Calculated properties

r²SCAN+rVV10 gives rhombohedral LiIr₂Te₄ in R-3m a volume of the conventional unit cell (hexagonal axes, Z = 3) of 488.7 Å³.